First-principles data

- NbCrSi (space group P-62m): TPSS volume of the conventional unit cell (9 atoms) 124.3 Å³